formula  symmetry  method  result
Cu2FeTi3S8  R-3m  DFT-r2SCAN  principal component of the electric field gradient at the titanium site 1.55 ×10²¹ V/m²; (Vxx − Vyy)/Vzz at the Ti site 0.00; modulus of the titanium nuclear quadrupole coupling e²Qq/h 9.23 MHz; max. NQR freq. (Ti) 1.98 MHz
CaIrSb  Pnma  DFT-r2SCAN  principal component of the electric field gradient at the calcium site 0.78 ×10²¹ V/m²; (Vxx − Vyy)/Vzz at the Ca site 0.13; modulus of the calcium nuclear quadrupole coupling e²Qq/h 0.770 MHz; max. NQR freq. (Ca) 0.165 MHz; principal component of the electric field gradient at the antimony site 12.4 ×10²¹ V/m²; (Vxx − Vyy)/Vzz at the Sb site 0.00
Li2HgAlF8  Cmmm  DFT-r2SCAN  principal component of the electric field gradient at the lithium site -0.027 ×10²¹ V/m²; modulus of the lithium nuclear quadrupole coupling e²Qq/h 0.026 MHz; max. NQR freq. (Li) 0.014 MHz; principal component of the electric field gradient at the aluminum site -1.91 ×10²¹ V/m²; (Vxx − Vyy)/Vzz at the Al site 0.29
LaY2Mg3Ir2Pd  Amm2  DFT-r2SCAN  principal component of the electric field gradient at the palladium site 2.63 ×10²¹ V/m²; (Vxx − Vyy)/Vzz at the Pd site 0.17; modulus of the palladium nuclear quadrupole coupling e²Qq/h 42.0 MHz; max. NQR freq. (Pd) 12.5 MHz
SrSbTe2F  P4/nmm  r2SCAN+rVV10  principal component of the electric field gradient at the strontium site 3.75 ×10²¹ V/m²; (Vxx − Vyy)/Vzz at the Sr site 0.00; modulus of the strontium nuclear quadrupole coupling e²Qq/h 27.7 MHz; max. NQR freq. (Sr) 4.61 MHz
AgCu2TaSe4  P-42m  r2SCAN+rVV10  principal component of the electric field gradient at the tantalum site 10.1 ×10²¹ V/m²; (Vxx − Vyy)/Vzz at the Ta site 0.00; modulus of the tantalum nuclear quadrupole coupling e²Qq/h 778 MHz; max. NQR freq. (Ta) 167 MHz; principal component of the electric field gradient at the selenium site -6.52 ×10²¹ V/m²; (Vxx − Vyy)/Vzz at the Se site 0.07
Zr2RuZn3  R-3m  DFT-r2SCAN  principal component of the electric field gradient at the zirconium site 5.10 ×10²¹ V/m²; (Vxx − Vyy)/Vzz at the Zr site 0.00; modulus of the zirconium nuclear quadrupole coupling e²Qq/h 21.7 MHz; max. NQR freq. (Zr) 6.51 MHz; principal component of the electric field gradient at the ruthenium site 4.59 ×10²¹ V/m²; (Vxx − Vyy)/Vzz at the Ru site 0.00
Tl3Bi3TiSe8  R-3m  r2SCAN+rVV10  principal component of the electric field gradient at the titanium site 0.175 ×10²¹ V/m²; (Vxx − Vyy)/Vzz at the Ti site 0.00; modulus of the titanium nuclear quadrupole coupling e²Qq/h 1.04 MHz; max. NQR freq. (Ti) 0.224 MHz
Sr4InS5  I4  r2SCAN+rVV10  principal component of the electric field gradient at the strontium site -1.32 ×10²¹ V/m²; (Vxx − Vyy)/Vzz at the Sr site 0.65; modulus of the strontium nuclear quadrupole coupling e²Qq/h 9.73 MHz; max. NQR freq. (Sr) 1.57 MHz; principal component of the electric field gradient at the indium site -0.76 ×10²¹ V/m²; (Vxx − Vyy)/Vzz at the In site 0.00
Ba2CdS3  Pnma  r2SCAN+rVV10  principal component of the electric field gradient at the cadmium site -1.13 ×10²¹ V/m²; (Vxx − Vyy)/Vzz at the Cd site 0.57
YGa2Sb  P4/mmm  DFT-r2SCAN  principal component of the electric field gradient at the antimony site 12.6 ×10²¹ V/m²; (Vxx − Vyy)/Vzz at the Sb site 0.00; modulus of the antimony nuclear quadrupole coupling e²Qq/h 166 MHz; max. NQR freq. (Sb) 49.8 MHz
YSc2AuN  P4/mmm  DFT-r2SCAN  principal component of the electric field gradient at the yttrium site -9.57 ×10²¹ V/m²; (Vxx − Vyy)/Vzz at the Y site 0.00; principal component of the electric field gradient at the scandium site -8.61 ×10²¹ V/m²; (Vxx − Vyy)/Vzz at the Sc site 0.02; modulus of the scandium nuclear quadrupole coupling e²Qq/h 45.8 MHz; max. NQR freq. (Sc) 9.81 MHz
Co2Al2Si  P-3m1  DFT-r2SCAN  principal component of the electric field gradient at the cobalt site -0.63 ×10²¹ V/m²; (Vxx − Vyy)/Vzz at the Co site 0.00; modulus of the cobalt nuclear quadrupole coupling e²Qq/h 6.41 MHz; max. NQR freq. (Co) 1.37 MHz; principal component of the electric field gradient at the aluminum site -2.23 ×10²¹ V/m²; (Vxx − Vyy)/Vzz at the Al site 0.00
Zr3SeCl7  P3m1  r2SCAN+rVV10  principal component of the electric field gradient at the zirconium site -3.58 ×10²¹ V/m²; (Vxx − Vyy)/Vzz at the Zr site 0.05; modulus of the zirconium nuclear quadrupole coupling e²Qq/h 15.2 MHz; max. NQR freq. (Zr) 4.56 MHz; principal component of the electric field gradient at the selenium site 1.14 ×10²¹ V/m²; (Vxx − Vyy)/Vzz at the Se site 0.05
AcCrO4  I4_1/amd  r2SCAN+U  principal component of the electric field gradient at the oxygen site -4.88 ×10²¹ V/m²; (Vxx − Vyy)/Vzz at the O site 0.79; modulus of the oxygen nuclear quadrupole coupling e²Qq/h 3.02 MHz; max. NQR freq. (O) 0.827 MHz
Ti5Al2C3  R-3m  DFT-r2SCAN  principal component of the electric field gradient at the aluminum site -4.44 ×10²¹ V/m²; (Vxx − Vyy)/Vzz at the Al site 0.00; modulus of the aluminum nuclear quadrupole coupling e²Qq/h 15.7 MHz; max. NQR freq. (Al) 4.72 MHz